Calculated properties

r2SCAN gives Ca2Au4AgSn3 (space group P-4m2) a unit cell volume of 235.5 Å³, a number of formula units Z of 1 and a volume per atom of 23.55 Å³. SCAN predicts that SiTeH2 (space group P4/mmm) has a cell volume V (Z = 1) of 61.70 Å³. r2SCAN+rVV10 gives Sr5P8 (space group C2/m) a unit cell volume (Z = 2) of 665.9 Å³. SevenNet-0 (machine-learned potential) gives BaN2 (space group C2/c) a volume of the conventional unit cell of 231.8 Å³ and a number of formula units Z of 4. r2SCAN predicts that TiTaCo2 (space group No. 225) has a unit cell volume of 222.2 Å³ and a number of formula units Z of 4. PBEsol predicts that V8Co3Pd9 (space group No. 8) (remark: doubtful) has a conventional cell volume (Z = 2) of 529.1 Å³. SevenNet-0 (machine-learned potential) predicts that α-AgGaO2 has a cell volume V (hexagonal axes, 12 atoms) of 150.6 Å³. HSE06 gives V3N (space group P6322) a cell volume of 88.42 Å³ and a number of atoms in the cell of 8. PBEsol gives Ni7Ge4 (space group No. 44) a unit cell volume of 263.2 Å³, a number of formula units Z of 2 and a volume per atom of 11.96 Å³. MACE-MPA-0 (machine-learned potential) gives orthorhombic tridymite (SiO2) (space group No. 20) a cell volume of 379.3 Å³ and a number of formula units Z of 8. MACE-MPA-0 (machine-learned potential) gives Cu2BaNb2O7 (space group No. 139) a cell volume V of 319.9 Å³ and a number of formula units Z of 2. r2SCAN gives CaPdPb (space group No. 189) a cell volume (Z = 3) of 209.9 Å³. LDA predicts that InGa3S4 (space group No. 156) has a unit cell volume of 172.5 Å³, a number of formula units Z of 1 and a volume per atom of 21.56 Å³. r2SCAN+rVV10 predicts that CsBa3(CN2)(N3)F4 (space group No. 67) has a cell volume of 1054 Å³ and a number of atoms in the cell of 56. LDA gives Zr2SnC MAX phase (space group P63/mmc) a unit cell volume (Z = 2) of 137.8 Å³ and a volume per atom of 17.22 Å³. PET-MAD-S 1.6 (machine-learned potential) predicts that Zr2GaAl3 (space group R-3m) has a cell volume V (hexagonal axes) of 309.5 Å³ and a number of formula units Z of 3.